Within PBEsol+DMFT, a (010)-oriented surface of monoclinic Al4Cu5Co (space group C2/m) (film 4.0 angstroms in thickness) is found to have a Sommerfeld parameter γ of 40.58 mJ/(mol K²).